DFT results

With r2SCAN + SOC, we obtain for n-type carriers in sulvanite-type copper vanadium selenide (remark: The undoped crystal's own electrons and holes change the coefficient by 10 μV/K or more up to 10¹⁹ per cm³ at 900 K, and the second set's often at heavier doping and lower temperature too. Those values, of which some even have their sign reversed, hang on the gap, and on giving electrons and holes the same relaxation time. r2SCAN usually makes a gap too narrow. HSE06 gives these bands a gap of 1.69 eV) a highest power factor over relaxation time (300 K) of 15 ×10¹⁰ W/(m K² s), a highest power factor over relaxation time (600 K) of 28 ×10¹⁰ W/(m K² s) and a highest power factor over relaxation time (900 K) of 34 ×10¹⁰ W/(m K² s).